{"compound": "HfZrSe3Te", "space_group": "C2/m", "system": "neutral Zr-on-Hf antisite, 36-atom cell, from the pure elements", "method": "r2SCAN+D3(BJ)", "energy of formation [eV]": -0.13}
{"compound": "TaSn₃S₂Se₆", "space_group": "P3m1, #156", "system": "neutral selenium vacancy (VSe) (site 1 of 6), 48-atom cell, from the pure elements", "method": "PET-MAD-S 1.6 (machine-learned potential)", "remark": "doubtful: it includes the strain energy of another functional's geometry", "energy of formation [eV]": 2.09}
{"compound": "lithium strontium iridium oxide (LiSr₃IrO₆)", "space_group": "C2/c, #15", "system": "neutral lithium vacancy (VLi), Li-rich", "method": "r2SCAN", "energy of formation [eV]": 3.16}
{"compound": "TaWSe₃Te", "space_group": "P6̄m2, #187", "system": "neutral selenium vacancy (VSe) (site 3 of 3), 36-atom cell, from the pure elements", "method": "TM", "remark": "doubtful: it includes the strain energy of another functional's geometry", "energy of formation [eV]": 3.93}
{"compound": "Ti₂SiMoC₄", "space_group": "P3m1, #156", "system": "neutral titanium vacancy (VTi) (site 2 of 4), 48-atom cell, from the pure elements", "method": "PET-OMAD-S (machine-learned potential)", "remark": "doubtful: the cell isn't fully relaxed", "energy of formation [eV]": 6.54}
{"compound": "aurous iodide", "space_group": "C2/m, #12", "system": "neutral gold vacancy (VAu) (site 1 of 2), 32-atom cell, I-rich", "method": "mBEEF", "remark": "doubtful: it includes the strain energy of another functional's geometry", "energy of formation [eV]": -0.27}
{"compound": "magnesium dimolybdate", "space_group": "P2₁/c, #14", "system": "neutral magnesium vacancy (VMg), Mg-rich", "method": "r2SCAN", "energy of formation [eV]": 9.92}
{"compound": "Sc2SnO2", "space_group": "I4/mmm", "system": "neutral Sc vacancy, Sc-rich", "method": "r2SCAN", "energy of formation [eV]": 6.21}
{"compound": "La-Ag compound LaAg₅", "space_group": "F4̄3m, #216", "system": "neutral boron at an interstitial site (Bᵢ), 24-atom cell, La-rich", "method": "r2SCAN+SOC", "energy of formation [eV]": 2.04}
{"compound": "tantalum iridium silicide (TaIrSi)", "space_group": "Pnma, #62", "system": "neutral iridium-on-silicon antisite (IrSi), 24-atom cell, from the pure elements", "method": "MACE-MPA-0 (machine-learned potential)", "energy of formation [eV]": 1.84}
{"compound": "BaMnPF", "space_group": "P4/nmm, #129", "system": "neutral interstitial phosphorus (Pᵢ), 32-atom cell, from the pure elements", "method": "SOGGA11", "remark": "doubtful: it includes the strain energy of another functional's geometry", "energy of formation [eV]": 2.78}
{"compound": "CaLa2In9", "space_group": "P4/mmm", "system": "neutral In vacancy (site 4 of 4), 24-atom cell, from the pure elements", "method": "r2SCAN+SOC", "energy of formation [eV]": 1.08}
{"compound": "vanadium gold silicide (V₆AuSi)", "space_group": "Pm3̄, #200", "system": "neutral gold-on-silicon antisite (Au_Si), 32-atom cell, from the pure elements", "method": "r2SCAN+D3(BJ)", "remark": "doubtful: it includes the strain energy of another functional's geometry", "energy of formation [eV]": 1.16}
{"compound": "zinc orthosilicate-III", "system": "neutral oxygen vacancy (VO), site 8d at 0.16 0.55 0.8, O-rich", "method": "r2SCAN", "energy of formation [eV]": 5.17}
{"compound": "magnesium gallium aluminum oxide (Mg₂Ga₃AlO₈)", "space_group": "C2/m, #12", "system": "neutral gallium vacancy (VGa) (6-fold site), 28-atom cell, from the pure elements", "method": "optB86b-vdW", "remark": "doubtful: it includes the strain energy of another functional's geometry", "energy of formation [eV]": 9.02}
{"compound": "Ni-Au-In compound Ni₃AuIn₂", "space_group": "P6̄m2, #187", "system": "neutral gold-on-indium antisite (AuIn) (9-fold site), 36-atom cell, from the pure elements", "method": "TM", "remark": "doubtful: it includes the strain energy of another functional's geometry", "energy of formation [eV]": 1.37}
{"compound": "barium nickel ruthenium oxide (Ba₃NiRu₂O₉)", "space_group": "P6₃/mmc, #194", "system": "neutral nickel vacancy (VNi), Ni-rich", "method": "r2SCAN+U", "energy of formation [eV]": 3.48}
{"compound": "Sc-Mo-Ga compound Sc₂MoGa₅", "space_group": "I4mm, #107", "system": "neutral scandium vacancy (VSc), 32-atom cell, from the pure elements", "method": "PET-OMat-S (machine-learned potential)", "energy of formation [eV]": 1.80}
{"compound": "cadmium zinc selenide (CdZn₃Se₄)", "space_group": "P4̄3m, #215", "system": "neutral zinc vacancy (VZn), Zn-rich", "method": "r2SCAN", "energy of formation [eV]": 3.74}
{"compound": "scandium hafnium nitride (ScHfN₂)", "space_group": "R3̄m, #166", "system": "neutral nitrogen vacancy (VN), N-rich", "method": "r2SCAN", "energy of formation [eV]": 4.43}
{"compound": "orthorhombic perovskite calcium iridate", "system": "neutral oxygen vacancy (VO), site 4c at 0.46 0.25 0.61, O-rich", "method": "r2SCAN", "energy of formation [eV]": 3.67}
{"compound": "Cs2TiP2", "space_group": "Ibam", "system": "neutral H interstitial, 30-atom cell, from the pure elements", "method": "LDA", "remark": "doubtful: it includes the strain energy of another functional's geometry", "energy of formation [eV]": 0.20}
{"compound": "YScAs₂O₈", "space_group": "I4̄m2, #119", "system": "neutral yttrium-on-scandium antisite (YSc), 48-atom cell, from the pure elements", "method": "r2SCAN+D3(BJ)", "energy of formation [eV]": -1.03}
{"compound": "cadmium mercury selenide (Cd₅Hg₂Se₇)", "space_group": "P1, #1", "system": "neutral mercury vacancy (VHg) (site 1 of 2), 28-atom cell, from the pure elements", "method": "r2SCAN", "energy of formation [eV]": 2.63}
{"compound": "Nb-Cu-Al compound NbCuAl₂", "space_group": "P4/mmm, #123", "system": "neutral nitrogen at an interstitial site (Nᵢ), 32-atom cell, from the pure elements", "method": "r2SCAN+SOC", "remark": "doubtful: it includes the strain energy of another functional's geometry", "energy of formation [eV]": 0.20}
{"compound": "strontium gadolinium oxide (Sr₃Gd₄O₉)", "space_group": "R3, #146", "system": "neutral interstitial strontium (Srᵢ), 32-atom cell, from the pure elements", "method": "PBEsol", "energy of formation [eV]": 2.27}
{"compound": "Mg-Y-Pt compound Mg₄YPt₂", "space_group": "P4₂/mnm, #136", "system": "neutral platinum vacancy (VPt), 28-atom cell, from the pure elements", "method": "mBEEF", "remark": "doubtful: it includes the strain energy of another functional's geometry", "energy of formation [eV]": 3.00}
{"compound": "Cd₃Zn₅S₂Te₆", "space_group": "Cm, #8", "system": "neutral oxygen at an interstitial site (Oᵢ), 32-atom cell, from the pure elements", "method": "HSE06", "remark": "doubtful: it includes the strain energy of another functional's geometry", "energy of formation [eV]": -0.48}
{"compound": "B2 TiCo", "space_group": "Pm-3m", "system": "neutral Ti vacancy, Ti-rich", "method": "r2SCAN", "remark": "ends as Co on Ti's site beside a vacancy of Co", "energy of formation [eV]": 2.85}
{"compound": "cobalt zinc antimonide (CoZnSb)", "space_group": "F4̄3m, #216", "system": "neutral interstitial antimony (Sbᵢ), 24-atom cell, from the pure elements", "method": "PBEsol", "energy of formation [eV]": 1.59}
{"compound": "Hf5Ge3N", "space_group": "P63/mcm", "system": "neutral Hf vacancy (17-fold site), 36-atom cell, from the pure elements", "method": "SevenNet-l3i5 (machine-learned potential)", "energy of formation [eV]": 2.78}
{"compound": "Hg₅O₄Br₂", "space_group": "Ibam, #72", "system": "neutral mercury vacancy (VHg) (site 2 of 3), 44-atom cell, from the pure elements", "method": "PBEsol", "energy of formation [eV]": 3.16}